La₂YMoO₆ (P1)
functional: DFT (r2SCAN)
remark: not the ground state; doubtful
average electron effective mass: 2.29 m₀

Ac2ZrN2S2 (I4/mmm)
functional: DFT (r2SCAN)
average electron effective mass: 0.34 m₀

K₂InTiCl₆ (P1̄)
functional: r²SCAN+U+rVV10
average electron effective mass: 4.00 m₀

CdTiBr₆ (R3̄)
functional: r²SCAN+rVV10
average electron effective mass: 1.31 m₀

C18H12N4 (P-1)
functional: HSE06+D3
average electron effective mass: 1.67 m₀

YNb₂O₅N (P1)
functional: DFT (r2SCAN)
average electron effective mass: 11.00 m₀

La₂OSeCl₂ (Pmc2₁)
functional: DFT (r2SCAN)
average electron effective mass: 1.40 m₀

LiBiPd₂O₄ (P4/nmm)
functional: DFT (r2SCAN)
average electron effective mass: 0.48 m₀

SrGa₂I₈ (C2/m)
functional: r²SCAN+rVV10
average electron effective mass: 0.67 m₀

MnSc₂PuO₈ (Cmmm)
functional: DFT (r2SCAN)
average electron effective mass: 1.60 m₀

LaBi₅O₉ (Cm)
functional: DFT (r2SCAN)
average electron effective mass: 1.20 m₀

CoV₃O₈ (P1)
functional: r²SCAN+U
average electron effective mass: 13.00 m₀